Simulation summary

Crystal, Symmetry, Method, Result
Li4MnSnW2O12, P1, r2SCAN+U, magnetisation μ_0M 0.18 T
FeIr₅Ti₄, No. 123, r²SCAN, magnetisation μ_0M 0.28 T; spin polarisation P(E_F) -15 %
As₂Ba₅Bi, No. 140, r2SCAN+rVV10, magnetisation μ_0M 0.037 T; spin polarisation P(E_F) 92 %
Eu₂O₇SbV, No. 46, r²SCAN, magnetisation μ_0M 1.17 T; spin polarisation P(E_F) 100 %